Computed values

CoCuGeSi [Pm] | MACE-MPA-0 (machine-learned potential) | unit cell volume (8 atoms): 106.1 Å³
Na2AgCl3 [No. 71] | SevenNet-l3i5+D3(BJ) (machine-learned potential) | unit cell volume: 257.6 Å³ | number of atoms in the cell: 12 | volume per atom: 21.47 Å³
TaMo2 [No. 69] | GGA-PBEsol | unit cell volume: 192.2 Å³ | number of formula units Z: 4
Sr2CaBr6 [No. 150] | r²SCAN+rVV10 | unit cell volume (Z = 3): 958.0 Å³
Zr4NbC4 [I4/m] | GGA-PBEsol | unit cell volume: 247.0 Å³ | number of formula units Z: 2
YNbO4 (yttrium orthoniobate) [No. 13] | GGA-PBEsol | unit cell volume: 144.3 Å³ | number of atoms in the cell: 12 | volume per atom: 12.02 Å³
Li2TaVO6 [No. 83] | SevenNet-l3i5 (machine-learned potential) | unit cell volume: 108.0 Å³ | number of formula units Z: 1
ScAuAl [No. 216] | r2SCAN meta-GGA | unit cell volume (12 atoms): 250.6 Å³
NbTi [Pm-3m] | rVV10 | unit cell volume: 35.33 Å³ | number of atoms in the cell: 2
TiO2 (titania) [No. 137] | r2SCAN meta-GGA | unit cell volume: 59.03 Å³ | number of atoms in the cell: 6
Ga5PAs3Sb [No. 44] | optPBE-vdW | unit cell volume: 493.0 Å³ | number of formula units Z: 2
MnB2 [P6/mmm] | r2SCAN meta-GGA | unit cell volume (Z = 1): 23.62 Å³
NaLaTe2 [No. 160] | PET-MAD-S 1.6 (machine-learned potential) | unit cell volume (hexagonal axes, Z = 3): 429.0 Å³ | volume per atom: 35.75 Å³
PbSc2Se4 [No. 10] | HSE06 hybrid DFT | unit cell volume: 187.8 Å³ | number of atoms in the cell: 7
AuLi [No. 194] | WC | unit cell volume (Z = 2): 72.60 Å³ | volume per atom: 18.15 Å³
P (elemental phosphorus) [No. 136] | CHGNet 0.3.0+D3(BJ) (machine-learned potential) | unit cell volume (4 atoms): 71.14 Å³